First-principles data

| Formula | Symmetry | System | Functional | Remark | Result |
|---|---|---|---|---|---|
| Co$_{2}$HfSc$_{2}$ | C2/c, #15 | - | r2SCAN | - | elastic constant (C46) -7.9 GPa |
| CdSTe$_{2}$Zn$_{2}$ | C222, #21 | +2% biaxial strain parallel to (001) | r2SCAN | - | volume 25.3 Å³ per atom |
| NaSnVCl6 | P-31c | - | r2SCAN+U+rVV10 | - | mean Bader basin volume (Na) 8.7 Å³; mean Bader basin volume (Sn) 22.5 Å³; mean Bader basin volume (V) 9.4 Å³; mean Bader basin volume (Cl) 30.5 Å³ |
| Cs$_{2}$HgSe$_{2}$ | Pbam, #55 | T = 300 K | r2SCAN+rVV10 | - | lattice thermal conductivity (a) 0.51 W/(m K); lattice thermal conductivity (b) 0.47 W/(m K); lattice thermal conductivity (c) 0.54 W/(m K) |
| CsZnCoH6 | P312 | at 3 GPa | PBEsol+DMFT | - | largest lasting moment of a d shell in the paramagnet 0.000 μB; largest instantaneous moment of a d shell 1.185 μB |
| AgBr$_{6}$EuFr$_{2}$ | Fm-3m, #225 | Mössbauer signal from 151Eu nuclei | r2SCAN+rVV10 | - | isomer shift against EuF3 (Eu) -3.5 mm/s |
| Au$_{5}$Pd$_{6}$Zn | Immm, #71 | - | PET-OMAD-S (machine-learned potential) | - | bulk modulus 174 GPa |
| C$_{11}$H$_{9}$Cl$_{2}$NO$_{2}$ | P-1, #2 | - | r2SCAN+rVV10 | - | mean Bader charge (C) 0.21 e; mean Bader charge (H) 0.09 e; mean Bader charge (O) -1.01 e; mean Bader charge (N) -0.63 e; mean Bader charge (Cl) -0.24 e |
| Pt$_{3}$Se$_{4}$ | C2/m, #12 | - | r2SCAN+D4 | - | shear modulus 20 GPa; Young's modulus 53 GPa |
| Nb2W4Si5 | Ibam | - | r2SCAN | - | unscreened plasma energy of free electrons 2.94 eV; least unscreened plasma energy over polarisations 1.98 eV; lowest plasmon 22.21 eV; sunlight absorbed by an opaque piece 42 %; daylight through a 10 nm film 23 %; width of hyperbolic range 0.00 eV |
| MgRh$_{3}$Sr$_{2}$Zn$_{4}$ | P-4m2, #115 | - | r2SCAN | metallic, and in good metals electrons carry most of the heat | bulk over shear modulus 3.02; longitudinal sound speed 4.15 km/s; transverse sound speed 1.99 km/s; mean sound speed 2.24 km/s; Debye temperature 247 K; minimum lattice thermal conductivity 0.62 W/(m K) |
| rock-salt SrS | Fm-3m | (100) surface | DD-RSH-CAM, as a correction to r2SCAN+rVV10 | - | surface ionisation energy by DD-RSH-CAM 5.65 eV; surface electron affinity by DD-RSH-CAM 1.51 eV |